First-principles data

## AgInTe2 (I-42d)
HSEsol results
cell volume V (Z = 4): 525.1 Å³

## β-plumbic oxide (P4₂/mnm, no. 136)
LDA results
cell volume V: 81.81 Å³
number of atoms in the cell: 6

## Li3AuNi2O4 (Fddd)
PBE+U results
cell volume V: 934.4 Å³
number of formula units Z: 8

## IrGa₂ (Immm, no. 71)
r²SCAN results
cell volume V (Z = 2): 101.5 Å³

## NbWMo (I4mm, no. 107)
SevenNet-l3i5 (machine-learned potential) results
cell volume V: 99.89 Å³
number of atoms in the cell: 6

## SiS (silicon(II) sulfide) (Imma, no. 74)
r2SCAN+D3(BJ) results
cell volume V (8 atoms): 189.0 Å³

## tetragonal barium molybdate(VI)
PET-MAD-S 1.6 (machine-learned potential) results
cell volume V (Z = 4): 402.2 Å³

## CdZnSSe (Pmm2, no. 25)
PET-MAD-S 1.6 (machine-learned potential) results
cell volume V (4 atoms): 95.66 Å³
volume per atom: 23.92 Å³

## antiperovskite manganese copper nitride
r²SCAN results
cell volume V: 60.95 Å³
number of formula units Z: 1

## Sr₂Ag₂Hg₂Nb₃O₁₀ (Cmmm, no. 65)
r2SCAN+rVV10 results
cell volume V (38 atoms): 582.9 Å³

## LaRh₃Pb₂ (P6/mmm, no. 191)
r²SCAN results
cell volume V (Z = 1): 127.1 Å³
volume per atom: 21.19 Å³

## NbWReS₆ (P2₁/m, no. 11)
r²SCAN results
cell volume V (Z = 2): 347.4 Å³